DFT results

Formula; Space group; Case; Method; Remark; Result
4H-CSi; -; F at the C position; HSE06; -; "net magnetic moment of the defect with charge +3 0 μB; net magnetic moment of the defect with charge +1 0 μB; net magnetic moment of the defect with charge 0 1 μB; net magnetic moment of the defect with charge -1 0 μB"
α-quartz O2Si; -; Hf at the Si position paired with S at the O position; HSE06; "the host may rearrange around Hf_Si–S_O(+2); another spin is within 0.1 eV"; net magnetic moment of the defect with charge +2 0 μB
alpha-Al2O3; R-3c; Cl on O's site next to N on O's site; HSE06; "Cl_O–N_O(+4) may not be converged; the host may rearrange around Cl_O–N_O(+4)"; net magnetic moment of the defect with charge +4 0 μB
rutile GeO2; -; Sb at the Ge position; HSE06; -; net magnetic moment of the defect with charge +1 0 μB
Ge; -; substitutional Bi paired with substitutional Bi; HSE06; -; "net magnetic moment of the defect with charge +2 0 μB; net magnetic moment of the defect with charge 0 0 μB"
cubic diamond (C); -; C interstitial; HSE06; -; "net magnetic moment of the defect with charge +1 1 μB; net magnetic moment of the defect with charge -1 1 μB; net magnetic moment of the defect with charge -2 0 μB"
MgO (magnesium oxide); -; Ga at the Mg position; HSE06; -; "net magnetic moment of the defect with charge +1 0 μB; net magnetic moment of the defect with charge -1 0 μB"
sinoite (N2OSi2); -; B at the Si position paired with C at the N position; HSE06; B_Si–C_N can rearrange into a lower defect; "net magnetic moment of the defect with charge 0 0 μB; net magnetic moment of the defect with charge -1 1 μB; net magnetic moment of the defect with charge -2 0 μB"
HfSiO4; I41/amd; Ti on Hf's site next to a vacancy of Hf; HSE06; -; "net magnetic moment of the defect with charge 0 0 μB; net magnetic moment of the defect with charge -2 0 μB"
tetragonal rutile O2Sn; -; Al at the Sn position paired with In at the Sn position; HSE06; "Al_Sn–In_Sn(+2) can rearrange into a lower defect; the host may rearrange around Al_Sn–In_Sn(+2)"; net magnetic moment of the defect with charge +2 2 μB
monoclinic Ga2O3; -; C at the O position paired with In at the Ga position; HSE06; -; "net magnetic moment of the defect with charge +3 1 μB; net magnetic moment of the defect with charge 0 0 μB; net magnetic moment of the defect with charge -1 1 μB; net magnetic moment of the defect with charge -2 0 μB"
C-type O3Y2; -; Ge at the Y position paired with an Y monovacancy; HSE06; -; net magnetic moment of the defect with charge -2 0 μB
BN; F-43m; O at the N position; HSE06; -; "net magnetic moment of the defect with charge +1 0 μB; net magnetic moment of the defect with charge -1 0 μB"
Si; -; substitutional C paired with Co in an interstitial position; HSE06; -; "net magnetic moment of the defect with charge +1 2 μB; net magnetic moment of the defect with charge 0 1 μB"
m-HfO2; -; Ba at the Hf position paired with La at the Hf position; HSE06; -; net magnetic moment of the defect with charge -3 0 μB
bixbyite In2O3; Ia-3; C on O's site next to interstitial H; HSE06; -; "net magnetic moment of the defect with charge +1 0 μB; net magnetic moment of the defect with charge -1 0 μB"